Simulation summary

Bi2RuFeO6 [#146] / PBE / conventional cell volume (hexagonal axes) 384.8 Å³ / number of formula units Z 3
CoGa3 [#136] / MS2 / unit-cell volume 242.2 Å³ / number of atoms in the cell 16
AgSbTe [#164] / r2SCAN+rVV10 / unit cell volume 502.6 Å³ / number of formula units Z 6 / volume per atom 27.92 Å³
HgZn4BeTe6 [Cm] / r2SCAN+rVV10 / cell volume (Z = 2) 673.0 Å³ / volume per atom 28.04 Å³
MgAl11 [#191] / r2SCAN / unit cell volume (Z = 1) 201.7 Å³
Cs3KCo2Cl8 [#164] / r2SCAN+U+rVV10 / unit cell volume (14 atoms) 457.1 Å³
Sr2AgInO4 [#123] / PBE / conventional cell volume (Z = 1) 145.7 Å³
CsTlSrPbF6 [#63] / PBE0 / cell volume V (40 atoms) 926.4 Å³
Sc6C3Se2 [C2/m] / r2SCAN / cell volume (22 atoms) 379.7 Å³ / volume per atom 17.26 Å³
MnCo [#62] / r2SCAN / cell volume (Z = 4) 80.60 Å³ / volume per atom 10.08 Å³
KAg11V4O16 [Pbca] / r2SCAN+rVV10 / cell volume 1777 Å³ / number of formula units Z 4
In6AlAs6Sb [#160] / SOGGA / volume of the conventional unit cell (hexagonal axes) 1178 Å³ / number of formula units Z 3